Calculations on B1 LuSe with DFT-r2SCAN (remark: metallic, and in good metals electrons carry most of the heat) yield a bulk over shear modulus of 2.89, a longitudinal sound speed of 3.77 km/s, a transverse sound speed of 1.84 km/s, a mean sound speed of 2.06 km/s, a Debye temperature of 219 K and a minimum lattice thermal conductivity of 0.53 W/(m K).

With DFT-r2SCAN, we obtain for Ca13Al14 in C2/m (remark: metallic, and in good metals electrons carry most of the heat) a bulk over shear modulus of 1.48, a longitudinal sound speed of 6.17 km/s, a transverse sound speed of 3.68 km/s, a mean sound speed of 4.07 km/s, a Debye temperature of 410 K and a minimum lattice thermal conductivity of 0.86 W/(m K).

With DFT-r2SCAN, we obtain for Ca2 O10 Si2 Sn1 Ti1 in P-1 a bulk over shear modulus of 1.90, a longitudinal sound speed of 7.33 km/s, a transverse sound speed of 4.08 km/s, a mean sound speed of 4.54 km/s, a Debye temperature of 592 K and a minimum lattice thermal conductivity of 1.7 W/(m K).

Calculations on Ca1 Ga1 Ge1 Rh2 in P4/nmm with DFT-r2SCAN (remark: metallic, and in good metals electrons carry most of the heat) yield a bulk over shear modulus of 3.13, a longitudinal sound speed of 4.96 km/s, a transverse sound speed of 2.35 km/s, a mean sound speed of 2.64 km/s, a Debye temperature of 301 K and a minimum lattice thermal conductivity of 0.79 W/(m K).

With DFT-r2SCAN, we obtain for Ba5 In1 Pd2 in I4/mcm (remark: metallic, and in good metals electrons carry most of the heat) a bulk over shear modulus of 2.46, a longitudinal sound speed of 2.56 km/s, a transverse sound speed of 1.31 km/s, a mean sound speed of 1.47 km/s, a Debye temperature of 130 K and a minimum lattice thermal conductivity of 0.25 W/(m K).

Calculations on Ca4 Fe1 O5 in C2/m with r2SCAN+U yield a bulk over shear modulus of 1.59, a longitudinal sound speed of 7.74 km/s, a transverse sound speed of 4.53 km/s, a mean sound speed of 5.02 km/s, a Debye temperature of 635 K and a minimum lattice thermal conductivity of 1.7 W/(m K).

Calculations on In1 Ir1 Tb4 in F-43m with DFT-r2SCAN (remark: metallic, and in good metals electrons carry most of the heat) yield a bulk over shear modulus of 2.16, a longitudinal sound speed of 3.38 km/s, a transverse sound speed of 1.81 km/s, a mean sound speed of 2.02 km/s, a Debye temperature of 202 K and a minimum lattice thermal conductivity of 0.44 W/(m K).

Calculations on C1 La2 Ru1 Zn1 in P4/mmm with DFT-r2SCAN (remark: metallic, and in good metals electrons carry most of the heat) yield a bulk over shear modulus of 2.21, a longitudinal sound speed of 4.69 km/s, a transverse sound speed of 2.49 km/s, a mean sound speed of 2.78 km/s, a Debye temperature of 295 K and a minimum lattice thermal conductivity of 0.68 W/(m K).

Calculations on Pt4 Rh1 W1 in Pmmm with DFT-r2SCAN (remark: metallic, and in good metals electrons carry most of the heat) yield a bulk over shear modulus of 2.30, a longitudinal sound speed of 4.80 km/s, a transverse sound speed of 2.52 km/s, a mean sound speed of 2.82 km/s, a Debye temperature of 340 K and a minimum lattice thermal conductivity of 0.90 W/(m K).

Calculations on La3YSn2 in Ibam with DFT-r2SCAN (remark: metallic, and in good metals electrons carry most of the heat) yield a bulk over shear modulus of 2.05, a longitudinal sound speed of 3.59 km/s, a transverse sound speed of 1.96 km/s, a mean sound speed of 2.18 km/s, a Debye temperature of 201 K and a minimum lattice thermal conductivity of 0.40 W/(m K).

Calculations on LBO (LiB3O5) with DFT-r2SCAN yield a bulk over shear modulus of 1.79, a longitudinal sound speed of 7.88 km/s, a transverse sound speed of 4.46 km/s, a mean sound speed of 4.95 km/s, a Debye temperature of 712 K and a minimum lattice thermal conductivity of 2.2 W/(m K).

With DFT-r2SCAN, we obtain for La2 Pt6 Sn1 in C2/m (remark: metallic, and in good metals electrons carry most of the heat) a bulk over shear modulus of 3.36, a longitudinal sound speed of 3.80 km/s, a transverse sound speed of 1.76 km/s, a mean sound speed of 1.98 km/s, a Debye temperature of 217 K and a minimum lattice thermal conductivity of 0.55 W/(m K).

With DFT-r2SCAN, we obtain for ordered Ba0.75Sr0.1875Ca0.0625 in P4/mmm (remark: metallic, and in good metals electrons carry most of the heat) a bulk over shear modulus of 2.37, a longitudinal sound speed of 2.19 km/s, a transverse sound speed of 1.14 km/s, a mean sound speed of 1.27 km/s, a Debye temperature of 95 K and a minimum lattice thermal conductivity of 0.16 W/(m K).

With DFT-r2SCAN, we obtain for Nb3 Pd1 Rh2 in P4/mmm (remark: metallic, and in good metals electrons carry most of the heat) a bulk over shear modulus of 2.82, a longitudinal sound speed of 5.64 km/s, a transverse sound speed of 2.77 km/s, a mean sound speed of 3.11 km/s, a Debye temperature of 369 K and a minimum lattice thermal conductivity of 0.99 W/(m K).

Calculations on Ga2 Mn1 O8 W1 in Cmmm with r2SCAN+U yield a bulk over shear modulus of 1.91, a longitudinal sound speed of 7.16 km/s, a transverse sound speed of 3.98 km/s, a mean sound speed of 4.43 km/s, a Debye temperature of 608 K and a minimum lattice thermal conductivity of 1.8 W/(m K).

Calculations on Pd1 Pt9 Zn2 in P4/mmm with DFT-r2SCAN (remark: metallic, and in good metals electrons carry most of the heat) yield a bulk over shear modulus of 3.23, a longitudinal sound speed of 4.29 km/s, a transverse sound speed of 2.01 km/s, a mean sound speed of 2.26 km/s, a Debye temperature of 273 K and a minimum lattice thermal conductivity of 0.76 W/(m K).

Calculations on Mn1 O8 S2 Sr1 in R-3 with r2SCAN+U yield a bulk over shear modulus of 1.86, a longitudinal sound speed of 5.38 km/s, a transverse sound speed of 3.01 km/s, a mean sound speed of 3.35 km/s, a Debye temperature of 434 K and a minimum lattice thermal conductivity of 1.2 W/(m K).

With r2SCAN+U, we obtain for Cr2 O6 Sc1 Y1 in R3 a bulk over shear modulus of 2.02, a longitudinal sound speed of 7.70 km/s, a transverse sound speed of 4.20 km/s, a mean sound speed of 4.69 km/s, a Debye temperature of 629 K and a minimum lattice thermal conductivity of 1.8 W/(m K).

Calculations on Sc2Ni3Ga in P63/mmc with DFT-r2SCAN (remark: metallic, and in good metals electrons carry most of the heat) yield a bulk over shear modulus of 2.10, a longitudinal sound speed of 5.94 km/s, a transverse sound speed of 3.20 km/s, a mean sound speed of 3.58 km/s, a Debye temperature of 440 K and a minimum lattice thermal conductivity of 1.2 W/(m K).

Calculations on Cu1 In5 Se8 in P-42m with r2SCAN+rVV10 yield a bulk over shear modulus of 2.02, a longitudinal sound speed of 3.34 km/s, a transverse sound speed of 1.83 km/s, a mean sound speed of 2.04 km/s, a Debye temperature of 201 K and a minimum lattice thermal conductivity of 0.43 W/(m K).

With r2SCAN+rVV10, we obtain for Ba1 La2 Te4 in Pnma a bulk over shear modulus of 1.96, a longitudinal sound speed of 3.33 km/s, a transverse sound speed of 1.84 km/s, a mean sound speed of 2.05 km/s, a Debye temperature of 182 K and a minimum lattice thermal conductivity of 0.35 W/(m K).

Calculations on PtGaO4 in I41md with DFT-r2SCAN yield a bulk over shear modulus of 2.55, a longitudinal sound speed of 6.37 km/s, a transverse sound speed of 3.24 km/s, a mean sound speed of 3.63 km/s, a Debye temperature of 494 K and a minimum lattice thermal conductivity of 1.5 W/(m K).

Calculations on langasite-type Ca3Ga3NbSi2O14 with DFT-r2SCAN yield a bulk over shear modulus of 2.80, a longitudinal sound speed of 6.29 km/s, a transverse sound speed of 3.09 km/s, a mean sound speed of 3.48 km/s, a Debye temperature of 448 K and a minimum lattice thermal conductivity of 1.3 W/(m K).

Calculations on Ge1 Mo1 Pt2 Si2 in Pmc21 with DFT-r2SCAN (remark: metallic, and in good metals electrons carry most of the heat) yield a bulk over shear modulus of 2.11, a longitudinal sound speed of 5.35 km/s, a transverse sound speed of 2.88 km/s, a mean sound speed of 3.22 km/s, a Debye temperature of 387 K and a minimum lattice thermal conductivity of 1.0 W/(m K).